First-principles data

With HSE06 + spin-orbit coupling, we obtain for free holes in BaGa₂As₂O₇ in R32, rhombohedral a S (600 K, doping 1e+18 cm⁻³) of 801 μV/K, a S (600 K, doping 1e+19 cm⁻³) of 603 μV/K, a S (600 K, doping 1e+20 cm⁻³) of 406 μV/K and a S (600 K, doping 1e+21 cm⁻³) of 217 μV/K. With HSE, we obtain for a neutral vacant O site in PbB₂ZrO₆ in R3̄, rhombohedral (supercell of 30 atoms) a mean outward displacement of first-shell atoms from the defect site of -0.227 Å and a maximum atomic displacement in the host lattice of 0.354 Å. Calculations on Sb on Sn's site in Ag2SnGeS4 in Pmn21 with r2SCAN with HSE06 band edges yield a PL FWHM (300 K, hole capture, initial charge 0) of 0.42 eV. Calculations on calcium scandium vanadium oxide (Ca₂ScVO₆) in P2₁/c, monoclinic with HSE yield a calculated bandgap of 3.11 eV. With r²SCAN, we obtain for the (331) surface of D03 Fe3Ga in Fm-3m a surface energy of 2.01 J/m^2. With r2SCAN+rVV10, we obtain for NaLi₂AcBi₂ intermetallic in P3̄m1, trigonal (temp. 300 K) an a-axis phonon thermal conductivity κph of 4.7 W/m·K, a κ_lat (b axis) of 4.7 W/m·K and a phonon thermal conductivity parallel to c of 3.3 W/m·K. With r2SCAN+rVV10, we obtain for lanthanum tin bismuth telluride (La₈SnBi₄Te₃) in R3̄m, rhombohedral an enthalpy of formation of -1.49 eV per atom. Calculations on LaSbTe in Pnma, orthorhombic with r2SCAN+rVV10 yield a principal component of the electric field gradient at the lanthanum site of 2.63 ×10²¹ V/m², a lanthanum electric field gradient (EFG) asymmetry parameter of 0.26, a La NQCC (absolute value) of 13.1 MHz, a highest nuclear quadrupole resonance frequency of lanthanum of 2.78 MHz and a principal component of the electric field gradient at the antimony site of -46.4 ×10²¹ V/m². Calculations on MnPt12Ga3 in P4/mmm with r²SCAN yield a Pt–Ga nearest-neighbor distance of 2.76 Å, a NN Pt–Pt separation of 2.76 Å and a Mn–Pt nearest-neighbor distance of 2.77 Å. Calculations on yttrium iron carbide (Y₂FeC₄) in Ibam, orthorhombic with r²SCAN yield a NN C–C separation of 1.37 Å, a Fe–C nearest-neighbor distance of 1.91 Å and an Y–C nearest-neighbor distance of 2.40 Å. Calculations on VMoSe4 in P-6m2 with r2SCAN+rVV10 yield a calculated direct band gap of 0.42 eV. Calculations on LaMgPd intermetallic in Pmma, orthorhombic with r²SCAN yield an unscreened plasma frequency of 2.65 eV, an rms Fermi velocity ⟨v_F²⟩^(1/2) of 3.15 ×10⁵ m/s, a product of resistivity and mean free path of 23.5 ×10⁻¹⁶ Ω m², a plasma frequency along the direction where it is lowest of 2.34 eV, a highest plasma frequency ωp in any direction of 3.03 eV and a figure of merit ρλ along the optimal transport axis of 18.4 ×10⁻¹⁶ Ω m². With r²SCAN, we obtain for CaPtSbO₆ in P3̄1c, trigonal a principal component of the electric field gradient at the calcium site of -1.35 ×10²¹ V/m², a calcium electric field gradient (EFG) asymmetry parameter of 0.00, a Ca NQCC (absolute value) of 1.33 MHz, a highest nuclear quadrupole resonance frequency of calcium of 0.286 MHz, a principal component of the electric field gradient at the antimony site of 7.42 ×10²¹ V/m² and an antimony electric field gradient (EFG) asymmetry parameter of 0.00. With r²SCAN, we obtain for Mg₅Pd₄Sn intermetallic in P4/mmm, tetragonal a D_calc of 6.42 g/cc. Calculations on rubidium potassium gold antimonide (Rb₃K₂AuSb₂) in R3̄m, rhombohedral with HSE yield a calculated bandgap of 1.57 eV. Calculations on Cu3SeF2 in Immm with SevenNet-0 (machine-learned potential) (remark: doubtful: it relaxed to a cell whose proportions differ from the given one's by over 8%) yield a minimum optical phonon frequency ω_min at the Γ point (imaginary modes negative) of -79.21 cm-1. Calculations on Te replacing Sb in barium titanium antimonide (Ba₄TiSb₄) in P4₂/nmc, tetragonal (in the growth regime where the defect forms most readily) with r2SCAN+rVV10 with HSE06 band edges (remark: further charges may be stable) yield an E_f(q = +1, EF = E_VBM) of 0.12 eV and an E_f(q = 0, EF = E_VBM) of 0.94 eV. Calculations on molybdenum iridium silicide (MoIrSi) in Pnma, orthorhombic with r²SCAN yield an average volume per atom of 14.2 Å³ per atom. With r2SCAN + spin-orbit coupling, we obtain for free holes in YAgSn intermetallic in P6₃mc, hexagonal (remark: The undoped crystal's own electrons and holes change the coefficient by 10 μV/K or more up to 10²⁰ per cm³ at 300 K, up to 10²⁰ at 600 K and up to 10²¹ at 900 K, and the second set's often at heavier doping and lower temperature too. Those values, of which some even have their sign reversed, hang on the overlap, and on giving electrons and holes the same relaxation time. r2SCAN can close a real gap. HSE06 gives these bands no gap) a peak τ-scaled power factor σS²/τ at room temperature of 0.99 ×10¹⁰ W/(m K² s), a peak τ-scaled power factor σS²/τ at 600 K of 3.5 ×10¹⁰ W/(m K² s) and a peak τ-scaled power factor σS²/τ at 900 K of 5.7 ×10¹⁰ W/(m K² s). Calculations on a (010) slab of CsHgBrI₂ in P2₁/m, monoclinic (10.1 Å thick) with HISS yield a surface IP of 6.97 eV. With r2SCAN+rVV10, we obtain for a (001) slab of SnS₂O₆F₂ in P2₁/c, monoclinic (terminated by O over F, from the bulk band edges) a surface IP of 8.05 eV. With r2SCAN + spin-orbit coupling, we obtain for scandium molybdenum silicide (Sc₂Mo₃Si₄) in Pnma, orthorhombic (remark: The undoped crystal's own electrons and holes change the coefficient by 10 μV/K or more up to 10²¹ per cm³ at 300 K, up to 10²¹ at 600 K and up to 10²¹ at 900 K, and the second set's often at heavier doping and lower temperature too. Those values, of which some even have their sign reversed, hang on the overlap, and on giving electrons and holes the same relaxation time. HSE06 gives these bands no gap) a Sa (undoped, 300 K) of -41 μV/K, a Sa (undoped, 600 K) of -74 μV/K, a Sa (undoped, 900 K) of -81 μV/K, an intrinsic b-axis thermopower at room temperature of 34 μV/K, an intrinsic b-axis thermopower at 600 K of 44 μV/K and an intrinsic b-axis thermopower at 900 K of 45 μV/K. With r2SCAN shifted to the HSE06 gap, we obtain for Be3(PO4)2·2H2O in C2/c a refractive index in the long-wavelength limit of 1.55, a high-frequency dielectric constant ε∞ of 2.40, an index of refraction at 589 nm of 1.56, a Δn(λ → ∞) of 0.021, an optical anisotropy Δn (589 nm) of 0.021 and an Abbe number of 97. With r²SCAN, we obtain for Sc₆GaBi₂ intermetallic in P6̄2m, hexagonal a resistivity–mean free path product along the worst axis of 64.8 ×10⁻¹⁶ Ω m² and a charge-current spin polarization Pj of -17 %. Calculations on HgGaSbTe in R3m with r2SCAN+rVV10 yield a D_calc of 6.87 g/cc and a cohesive energy (E_coh) of 2.43 eV per atom. With r²SCAN, we obtain for scandium hafnium titanium carbide (Sc₆Hf₆Ti₄C₁₁) in R3̄m, rhombohedral an average volume per atom of 14.3 Å³ per atom. With HSE06 + spin-orbit coupling, we obtain for n-type carriers in calcium lanthanum oxide (CaLa₂O₄) in Pnma, orthorhombic a S (300 K, doping 1e+18 cm⁻³) of -503 μV/K, a S (300 K, doping 1e+19 cm⁻³) of -308 μV/K and a S (300 K, doping 1e+20 cm⁻³) of -140 μV/K. Calculations on Pd₃Ga₂ intermetallic in P3̄m1, trigonal with RPA@r2SCAN yield an enthalpy of formation of -0.54 eV per atom. Calculations on a vacant Be site in chalcopyrite BeSnAs₂ (in the growth regime where the defect forms most readily) with r2SCAN with HSE06 band edges yield an E_f(q = +3, EF = E_VBM) of 2.58 eV, an E_f(q = +2, EF = E_VBM) of 1.73 eV, an E_f(q = +1, EF = E_VBM) of 1.76 eV, an E_f(q = 0, EF = E_VBM) of 1.84 eV, an E_f(q = -1, EF = E_VBM) of 2.16 eV and an E_f(q = -2, EF = E_VBM) of 2.73 eV. With HSE06 + spin-orbit coupling, we obtain for free holes in lithium tantalum niobium oxide (Li₄Ta₃NbO₁₂) in R3, rhombohedral a peak τ-scaled power factor σS²/τ at room temperature of 17 ×10¹⁰ W/(m K² s), a peak τ-scaled power factor σS²/τ at 600 K of 29 ×10¹⁰ W/(m K² s) and a peak τ-scaled power factor σS²/τ at 900 K of 32 ×10¹⁰ W/(m K² s). Calculations on Er(SeO3)F in P21/c with r²SCAN yield a Se–O nearest-neighbor distance of 1.68 Å and an Er–F nearest-neighbor distance of 2.16 Å. Calculations on NaLaMgWO₆ in C2/m, monoclinic with r²SCAN yield a La 5d orbital occupancy per atom of 1.1, an occupied La 5d band center relative to the valence band maximum of -2.45 eV, a La 4f orbital occupancy per atom of 0.2, an occupied La 4f band center relative to the valence band maximum of -1.41 eV, a W 5d orbital occupancy per atom of 3.0 and an occupied W 5d band center relative to the valence band maximum of -4.21 eV.